DFT results

Crystal; Symmetry; System; Functional; Remark; Energy of substitution [eV]
tetragonal germanium ditelluride; No. 122; point defect B(Ge), 1 out of 16; PBEsol; -; 0.8
Rb6HgS4; P63mc; P substituting for S (8-fold site), 1 in 16; HSE06; doubtful: it includes the strain energy of another functional's geometry; 2.8
tetragonal La₂N₂Zn; No. 139; point defect Ga(Zn), 1 out of 5; PBEsol; -; -0.5
orthorhombic AuKPRb; No. 40; point defect As(P), 1 out of 8; SevenNet-0 (machine-learned potential); -; 0.0
orthorhombic Cu₂O₃Sr; No. 65; point defect Br(O) (6-fold site), 1 out of 18; PBEsol; -; 3.1
rhombohedral Ba₃Cr₂S₆; No. 167; point defect Sb(S), 1 out of 24; PBEsol; not the ground state; 2.9
Pt4Ni2GeSi2; Pm; As substituting for Si (site 2 of 2), 1 in 8; PBEsol; -; 1.7
orthorhombic CuHf₂LaN₄; No. 63; point defect Ba(La), 1 out of 6; MS-B86bl; doubtful: it includes the strain energy of another functional's geometry; 2.8
trigonal SeTe₇TiZr₃; No. 156; point defect P(Te) (site 6 of 7), 1 out of 21; r2SCAN+rVV10; -; 0.8
hexagonal AlHPRb; No. 186; point defect As(P), 1 out of 18; LDA; doubtful: it includes the strain energy of another functional's geometry; 0.1
trigonal Mg₆Pd₂Zn; No. 164; point defect Sn(Mg) (next to 3 Mg, 3 Pd and 1 Zn), 1 out of 24; r2SCAN+SOC; doubtful: it includes the strain energy of another functional's geometry; -0.1
hexagonal Au₃SrZn₂; No. 191; point defect Al(Zn), 1 out of 12; WC; doubtful: it includes the strain energy of another functional's geometry; -0.4
α-BaHfO₈P₂; -; point defect As(P), 1 out of 6; r²SCAN; doubtful; 4.1
Y5Si3; P63/mcm; Lu substituting for Y (15-fold site), 1 in 20; r2SCAN+SOC; doubtful: it includes the strain energy of another functional's geometry; 0.1
Ba2SrRuO6; I4/m; P substituting for O (6-fold site), 1 in 24; SevenNet-0 (machine-learned potential); not the ground state; 4.2
monoclinic tungsten monoboride; No. 15; point defect Cd(W), 1 out of 14; rev-vdW-DF2; doubtful: it includes the strain energy of another functional's geometry; 3.6
rhombohedral As₃La₈NP₃; No. 166; point defect S(P), 1 out of 6; PBEsol; -; -1.5
orthorhombic Al₂BInP₄; No. 38; point defect Be(B), 1 out of 4; rMS-RPBEl; doubtful: it includes the strain energy of another functional's geometry; -1.2
W2SeTe3; -; V substituting for W (next to 2 Se and 4 Te) in a sheet, 1 in 12; HSE06; doubtful: it includes the strain energy of another functional's geometry; -0.4
trigonal C₄MoSi₂Ta; No. 156; point defect W(Mo), 1 out of 4; HSE06; -; -0.1
cubic Fe₁₃Ge₃; No. 221; point defect Pd(Ge), 1 out of 6; r²SCAN; -; 0.2
Rh3P2; C222; Bi substituting for P, 1 in 12; r2SCAN+D3(BJ); -; 1.8
hexagonal yttrium indium oxide; No. 185; point defect Mo(In), 1 out of 6; LDA; doubtful: it includes the strain energy of another functional's geometry; 1.1
monoclinic PW₃; No. 5; point defect S(P), 1 out of 8; r2SCAN+SOC; doubtful: it includes the strain energy of another functional's geometry; 1.6
tetragonal AlHg₂LiSe₄; No. 82; point defect Zn(Hg) (site 1 of 2), 1 out of 10; MACE-MPA-0 (machine-learned potential); -; -1.0
tetragonal Ga₅Ni; No. 140; point defect Pt(Ni), 1 out of 4; optB88-vdW; doubtful: it includes the strain energy of another functional's geometry; -0.7
rhombohedral Br₆Li₂RbSb; No. 148; point defect Pb(Sb), 1 out of 4; AM05; -; 0.3
tetragonal lead titanate; -; point defect Cu(Ti), 1 out of 8; HSE06; doubtful: it includes the strain energy of another functional's geometry; 10.7
hexagonal AgBaSb; No. 187; point defect Sn(Sb) (site 2 of 2), 1 out of 12; LDA; doubtful: it includes the strain energy of another functional's geometry; 0.8
In2NP; P3m1; C substituting for P (site 1 of 2), 1 in 8; MACE-MPA-0 (machine-learned potential); -; 2.0
cubic PtSbSe; No. 198; point defect Bi(Sb), 1 out of 16; vdW-DF3-opt2; doubtful: it includes the strain energy of another functional's geometry; 0.2
monoclinic Cu₂Ga₂SeTe₃; No. 5; point defect Pb(Ga), 1 out of 8; PBEsol; -; 1.1